DFT results

CrWV2 (space group F-43m) was studied in r²SCAN, where its bare intraband plasma frequency ħω_p equals 7.07 eV, its energy of the lowest plasmon mode equals 11.11 eV, its solar absorptance αs (opaque) equals 36 %, its T_lum (film thickness 10 nm) equals 15 % and its average interband dielectric loss factor ε″ over the 800–2500 nm band equals 28.